Simulation summary

Crystal	Symmetry	System	Theory	Result
kesterite-type Cu₂ZnGeSe₄	-	H interstitial defect	the study of a defect (r²SCAN+rVV10, against HSE06's band edges)	defect's formation energy in mid-gap, under the growth that favours it 1.81 eV
NaYCdF₆	P3	-	r2SCAN	nearest neighbours (Na–F) 2.26 Å; nearest neighbours (Y–F) 2.29 Å; nearest neighbours (Cd–F) 2.35 Å
LaNiZnN	P4/nmm	-	r2SCAN	elastic constant (C11) 176 GPa; elastic constant (C12) 71.1 GPa; elastic constant (C13) 94.0 GPa; elastic constant (C33) 204 GPa; elastic constant (C44) 48.9 GPa; elastic constant (C66) 44.1 GPa
Zr₃PdAu₂Al₃	P-62m	-	r2SCAN	wavelength (dip in reflectance) 550 nm; reflectance (dip in reflectance) 50 %